DFT results

(0001)-oriented NiPt3 surface (R-3m), slab: large
functional: RPBE
energy of hydrogen adsorption with the revised Perdew–Burke–Ernzerhof (RPBE) functional: -0.13 eV
energy of oxygen adsorption with the revised Perdew–Burke–Ernzerhof (RPBE) functional: 2.01 eV
DFT-RPBE ΔΔE_ads(H − O): -2.14 eV

AgAuBa2 (Amm2)
functional: r²SCAN
absorption cross section per unit volume of a small sphere in water from 400 to 700 nm: 39 μm²/μm³
absorption cross section per unit volume of a small sphere in water from 700 to 1350 nm: 8.8 μm²/μm³

MoPt3Se2Te6 (P3m1)
functional: r²SCAN+rVV10
DOS within ~0.4 eV of EF: 0.452 states/eV per atom

P2Pd5 (C2/c)
functional: r²SCAN
average Bader volume of Pd: 15.9 Å3
average Bader volume of P: 12.4 Å3